Al7P5As2 (space group R3m) | GFN1-xTB (tight binding) | volume of the conventional unit cell (hexagonal axes) 902.2 Å³ | number of formula units Z 3 | volume per atom 21.48 Å³
Cu2CdSnSe4 (copper cadmium tin selenide) (space group Ama2) | PET-OMAD-S (machine-learned potential) | volume of the conventional unit cell 769.3 Å³ | number of formula units Z 4
C13H6Cl2N3O2 (space group P2_1/c) | r²SCAN+D3(BJ) | volume of the conventional unit cell (104 atoms) 1227 Å³
Mn2Rh5Cu (space group I4/mmm) | GGA-PBEsol (remark: not the ground state) | volume of the conventional unit cell (Z = 2) 208.0 Å³
Al5Sb3Se3 (space group Pmm2) | r²SCAN+rVV10 | volume of the conventional unit cell (11 atoms) 307.8 Å³
HfBr (space group R-3m) | r2SCAN meta-GGA | volume of the conventional unit cell (hexagonal axes, 12 atoms) 301.8 Å³
CuPt3Y2 (space group P6_3/mmc) | r2SCAN meta-GGA | volume of the conventional unit cell (Z = 2) 216.8 Å³ | volume per atom 18.07 Å³
CrPdRbF6 (space group F-43m) | GGA-PBE | volume of the conventional unit cell (Z = 4) 571.7 Å³
Ga3AlSbAs3 (space group R3m) | HSE06 hybrid DFT | volume of the conventional unit cell (hexagonal axes) 585.8 Å³ | number of atoms in the cell 24
UNTe (space group P4/nmm) | rVV10 | volume of the conventional unit cell 129.9 Å³ | number of formula units Z 2
Li3RhH6 (space group C2/m) | PET-OMat-S (machine-learned potential) | volume of the conventional unit cell 159.5 Å³ | number of atoms in the cell 20
PtCo2Fe3 (space group P2/m) | EAM (force field) | volume of the conventional unit cell (12 atoms) 138.1 Å³
BeWN2 (space group R3m) | r²SCAN+rVV10 | volume of the conventional unit cell (hexagonal axes, Z = 3) 105.8 Å³ | volume per atom 8.820 Å³
RhRuMgSi (space group F-43m) | r2SCAN meta-GGA | volume of the conventional unit cell (Z = 4) 209.6 Å³
VBO4 (space group C222_1) | HSE06 hybrid DFT | volume of the conventional unit cell 353.5 Å³ | number of atoms in the cell 24 | volume per atom 14.73 Å³
RhIrNi2Al4 (space group Pmm2) | r2SCAN meta-GGA | volume of the conventional unit cell 101.0 Å³ | number of atoms in the cell 8
SnPtZr6 (space group Pm-3) | PET-OMAD-S (machine-learned potential) | volume of the conventional unit cell 163.1 Å³ | number of formula units Z 1
Al2InScN4 (space group Pm) | GGA-PBE | volume of the conventional unit cell 101.9 Å³ | number of formula units Z 1
Sc2GeSe4 (space group R-3m) | DFT-LDA | volume of the conventional unit cell (hexagonal axes, 21 atoms) 503.4 Å³ | volume per atom 23.97 Å³
Hf3Fe (space group Pnma) | MACE-MPA-0 (machine-learned potential) | volume of the conventional unit cell (Z = 4) 311.4 Å³
InNiPdAl (space group F-43m) | SOGGA11 | volume of the conventional unit cell (16 atoms) 251.4 Å³
Ti6V6CrCu2 (space group Fmmm) | r2SCAN meta-GGA | volume of the conventional unit cell 856.4 Å³ | number of formula units Z 4
PdAu8In2 (space group C2/m) | r2SCAN meta-GGA | volume of the conventional unit cell (Z = 2) 396.0 Å³ | volume per atom 18.00 Å³
Pt7Cu (space group Fm-3m) | GFN1-xTB (tight binding) | volume of the conventional unit cell (Z = 4) 537.6 Å³ | volume per atom 16.80 Å³
TlO3Br (space group R3m) | GGA-PBEsol | volume of the conventional unit cell (hexagonal axes, Z = 3) 261.0 Å³ | volume per atom 17.40 Å³
CSi7 (space group Cm) | Tersoff (force field) | volume of the conventional unit cell (Z = 2) 272.9 Å³
Ga3NiNb2 (space group P6_3/mmc) | r2SCAN meta-GGA | volume of the conventional unit cell (Z = 2) 174.4 Å³
Zr8Ge7OsO32 (space group C2) | r2SCAN meta-GGA | volume of the conventional unit cell (96 atoms) 1016 Å³
defect chalcopyrite zinc thiogallate | r2SCAN meta-GGA | volume of the conventional unit cell 293.4 Å³ | number of atoms in the cell 14
InAgTe (space group Pnma) | r2SCAN meta-GGA | volume of the conventional unit cell (12 atoms) 334.7 Å³
TlTaS3 (space group Pnma) | revPBE+D3 | volume of the conventional unit cell 442.6 Å³ | number of atoms in the cell 20
ordered Hf0.5Ti0.5Se2 (space group Pc) | GGA-PBEsol | volume of the conventional unit cell 261.6 Å³ | number of atoms in the cell 12 | volume per atom 21.80 Å³